Calculated properties

We ran PBEsol+DMFT on KNaMnH₆ (space group P4/nmm) and found that its largest local d moment surviving at long times in the paramagnet is 3.247 μB and its maximum equal-time d-shell moment is 3.409 μB.
We ran PBEsol+DMFT on NiPd₄In (space group Cmmm) and found that its largest local d moment surviving at long times in the paramagnet is 0.771 μB and its maximum equal-time d-shell moment is 1.053 μB.
We ran PBEsol+DMFT on lithium at the copper position in Ti₂FePt₂CuAl₂ (space group P4̄m2) (1 in every 4 substituted) and found that its largest local d moment surviving at long times in the paramagnet is 1.436 μB and its maximum equal-time d-shell moment is 2.050 μB.
When Co substituting for Nb (4-fold site) in gamma-Nb4N3 (space group I4/mmm) (12.5% Co) is calculated with PBEsol+DMFT, the largest local d moment surviving at long times in the paramagnet is 1.122 μB and the maximum equal-time d-shell moment is 1.631 μB.